crystal  space group  system  theory  result
Al2BeN4Si  I-42m, No. 121  Tm atom occupying an Al lattice site, in the growth that favours it most  r²SCAN with HSE06 band edges  formation energy with Fermi level in mid gap 2.88 eV
YRhGe  Pnma  (110) surface, 3.6 Å film  MACE-MPA-0 (machine-learned potential)  surface energy 1.32 J/m²
B2V  -  (10-11)-oriented slab, about 8 Å thick, with Ta for the outermost V  rVV10  work function 4.55 eV
In6La5Sr  Immm, No. 71  -  DFT-r2SCAN  states at the Fermi level per eV per atom of its element (Sr 4d) 0.36; states at the Fermi level per eV per atom of its element (La 5d) 0.82; states at the Fermi level per eV per atom of its element (La 4f) 0.077; states at the Fermi level per eV per atom of its element (In 5s) 0.036; states at the Fermi level per eV per atom of its element (In 5p) 0.30
Au6InSn  Cmmm, No. 65  +1.5% shear strain between [100] and [010]  DFT-PBEsol  density of states within about 0.2 eV of the Fermi level 0.362 states/eV per atom; energy relative to the unstrained cell 0.272 meV/atom; shear stress 0.328 GPa
Cmcm TiSi2(010) on P63/mmc MnBi(10-10)  -  -  r²SCAN+rVV10  work of separation 1.70 J/m²; shortest distance across 2.53 Å; contact potential -0.76 eV
AlPoSi  R-3m, No. 166  -  r²SCAN+rVV10  mean Bader basin volume (Al) 10.0 Å³; mean Bader basin volume (Si) 27.4 Å³; mean Bader basin volume (Po) 48.1 Å³
half-Heusler MgPtSb  F-43m  -  vdW-DF-cx  lowest optical phonon at the zone centre (negative if imaginary) 135.8 cm⁻¹